DFT results

BaAgSn (P4/nmm, No. 129) by SevenNet-l3i5 (machine-learned potential) => conventional cell volume 194.4 Å³, number of formula units Z 2
CsPbICl2 (P4/mmm) by PET-OMAD-S (machine-learned potential) => conventional cell volume (5 atoms) 198.6 Å³
Sc$_{3}$RuGa$_{3}$Ge$_{2}$ (P$\bar{6}$2m, No. 189) by r2SCAN => unit cell volume 156.6 Å³, number of atoms in the cell 9
Hf3TiO8 (I-42m) by PET-OMAD-S+D3(BJ) (machine-learned potential) => cell volume 252.1 Å³, number of atoms in the cell 24
Zr$_{3}$VTa$_{6}$Si$_{8}$ (P1, No. 1) by PBEsol => volume of the unit cell (18 atoms) 286.8 Å³, volume per atom 15.93 Å³
PrYO$_{2}$Te (P4/nmm, No. 129) by r2SCAN => unit cell volume (10 atoms) 205.5 Å³
AgGaOS (P2$_{1}$/c, No. 14) by r2SCAN => cell volume (16 atoms) 293.3 Å³
Zr3TiN4O2 (Amm2) by r2SCAN => conventional cell volume (20 atoms) 337.1 Å³